Simulation summary

crystal, space group, theory, remark, magnetic moment per formula unit [μB]
CaV2O4, Pnma, DFT (PBEsol), other calculations of this phase find no net moment, 3.98